Simulation summary

r²SCAN+U shifted to the HSE06 gap gives Na2PbNiO4 [P2/m] a refractive index at 589 nm (nearly perpendicular to the ab plane) of 1.98, a refractive index at 589 nm (along b) of 2.09 and a refractive index at 589 nm (at 8° from a) of 2.19.

r²SCAN+rVV10 shifted to the HSE06 gap gives trigonal Br₆CaCsTl [P312] a refractive index at 589 nm (across c) of 1.93 and a refractive index at 589 nm (along c) of 1.88.